Calculated properties

Fe4Ni [Fmmm], (113) surface | r2SCAN meta-GGA | surface energy 2.5 J/m²
interface between crystalline Ti3HfN4 and a-ZrO2, interfacial oxygen 4.5 nm⁻² | r2SCAN meta-GGA (remark: a learned potential made the glass; this method failed its lab check) | effective work function 4.647 eV